Calculated properties

We ran r2SCAN with hybrid band edges on the a-PrScO₃/GaN insulator-semiconductor interface (remark: a learned potential made the glass; this method failed a lab check: barrier for electrons; 4f levels left out) and found that its electron tunneling barrier is 1.521 eV.
We ran r2SCAN+rVV10 with HSE06 band edges on ZrH₂ (101) on a HfS₃ (001) substrate (remark: this method failed a lab check: a barrier's change between two metals on one substrate) and found that its n-type barrier height is 0.129 eV and its p-type barrier height is 1.81 eV.